Computed values

Sc7C2Sb3 in Cmmm by r2SCAN => net magnetic moment μ 0.00 Bohr magnetons per atom
Mg3SnSe2Te2 in R3m, rhombohedral by r2SCAN => atomic volume 25.0 A^3/atom
La3Ru2Al3 in C2/m, monoclinic by r2SCAN => imaginary part of the interband dielectric function at 0.5 eV 54, imaginary part of the interband dielectric function at 0.75 eV 51, imaginary part of the interband dielectric function at 1 eV 35, imaginary part of the interband dielectric function at 1.25 eV 30, imaginary part of the interband dielectric function at 1.5 eV 25, imaginary part of the interband dielectric function at 2 eV 23
Sn6SiO8 in F-43m, cubic, shear strain of +1.12% between the [110] and [001] directions by DD-r2SCANH+SOC => calculated band-gap energy 2.98 eV
Co3Pt in Pmmm, orthorhombic by r2SCAN => bare intraband plasma frequency ħω_p 6.36 eV, lowest principal unscreened plasma frequency 5.84 eV, plasmonic quality factor −ε1/ε2 at 633 nm 0.43, solar absorptance of an opaque sample 29 %, daylight transmittance of a 10 nm film 18 %, hyperbolic bandwidth 0.00 eV
BaZnInGa2 in Imm2, orthorhombic by r2SCAN => bare intraband plasma frequency ħω_p 5.14 eV, lowest principal unscreened plasma frequency 4.10 eV, lowest plasmon energy ħω_pl 11.28 eV, plasmonic quality factor −ε1/ε2 at 633 nm 0.14, solar absorptance of an opaque sample 39 %, daylight transmittance of a 10 nm film 21 %
Cs3GaSn4 in Pmmn, orthorhombic, 119Sn Mössbauer spectrum by r2SCAN => average Mössbauer isomer shift (IS) referenced to CaSnO3 or SnO2 2.35 mm/s
BiMoO4F in C2/m by HSE06 => calculated band-gap energy 4.61 eV
Nb2CoB2 in P4/mbm by r2SCAN => atomic volume 11.3 A^3/atom
CoCu in P-3m1, trigonal by EAM (force field) => atomic volume 11.5 A^3/atom
CaMgAsI in R-3m, rhombohedral, keeping the CaMgSbI lattice by r2SCAN+D3(BJ) => frequency of the lowest Γ-point optical mode (negative values denote imaginary frequencies) 35.98 1/cm
SnAsI5 in P-1, triclinic by r2SCAN+rVV10 => electric field gradient Vzz at Sn -4.09 ×10²¹ V/m², asymmetry parameter η of the Sn EFG tensor 0.35, electric field gradient Vzz at As -8.29 ×10²¹ V/m², asymmetry parameter η of the As EFG tensor 0.46, absolute value of the nuclear quadrupole coupling constant of arsenic 62.3 MHz, highest nuclear quadrupole resonance frequency of arsenic 32.3 MHz
Ba2Ni5Sn4 in C2/m, monoclinic by r2SCAN => volume-normalized absorption cross section of a small nanosphere in water (400–700 nm) 22 μm²/μm³, volume-normalized absorption cross section of a small nanosphere in water (700–1350 nm) 7.7 μm²/μm³
Ti2GeTe2 in P-3c1 by r2SCAN+D4 => interlayer sliding barrier 0.31 meV/Å², sliding barrier ΔE_slide (larger value if there are two inequivalent gaps) 0.31 meV/Å²
DyCdInCl6 in P-31c by r2SCAN+rVV10 => electric field gradient Vzz at Cd -0.141 ×10²¹ V/m², asymmetry parameter η of the Cd EFG tensor 0.00, electric field gradient Vzz at In -0.24 ×10²¹ V/m², asymmetry parameter η of the In EFG tensor 0.00, absolute value of the nuclear quadrupole coupling constant of indium 4.52 MHz, highest nuclear quadrupole resonance frequency of indium 0.753 MHz
Zr11VO24 in P1, triclinic by r2SCAN+U and HSE06 (remark: signs depend on the cell's orientation) => piezoelectric coefficient d11 1.6 pC/N, piezoelectric coefficient d12 -1.5 pC/N, piezoelectric coefficient d13 0.2 pC/N, piezoelectric coefficient d14 0.4 pC/N, piezoelectric coefficient d15 -1.3 pC/N, piezoelectric coefficient d16 -1.6 pC/N
SrIr2Ga2 in Fddd, orthorhombic, 193Ir Mössbauer spectrum by r2SCAN => δ(Ir) relative to metallic Ir -0.04 mm/s
Nd3Tl in Pm-3m, cubic by r2SCAN => net magnetic moment excluding 4f moments 1.22 μB per formula unit, magnetisation excluding the 4f contribution 0.12 T, percentage spin polarisation at EF without 4f moments 2
bismuth tellurium iodide in P3m1, trigonal by r2SCAN with spin-orbit coupling => VBM spin splitting (r2SCAN) 213 meV, r²SCAN spin-splitting energy ΔE at the CBM 291 meV, r2SCAN k-linear spin-splitting coefficient at the CBM 3.15 eV Å, Rashba character of the spin texture around the conduction band minimum in r²SCAN 100 %, single-axis share of the spin texture at the conduction band minimum in r²SCAN 50 %
Na2MgPb in P63/mmc, hexagonal by r2SCAN (remark: metallic, and in good metals electrons carry most of the heat) => B/G 1.24, P-wave velocity VP 3.44 km s⁻¹, shear wave velocity 2.15 km s⁻¹, average sound speed v_avg 2.37 km s⁻¹, Debye temperature TD 231 K, minimal lattice thermal conductivity (k_min) 0.46 W/mK
HgCd5S4Te2 in P3m1, trigonal by MACE-MPA-0 (machine-learned potential) (remark: without LO-TO splitting) => top zone-centre optical mode 260 1/cm
Ba3Zn5Sc2O11 in F-43m, cubic by r2SCAN => compression modulus 114 GPa
Cr3Ti(PO4)6 in P1, triclinic by r2SCAN+U => elastic stiffness constant C45 1.3 GPa, elastic stiffness constant C46 -1.6 GPa, elastic stiffness constant C56 -5.1 GPa
Ni2Mo2Cl11 in P-1 by r2SCAN+U+rVV10 => compression modulus 14 GPa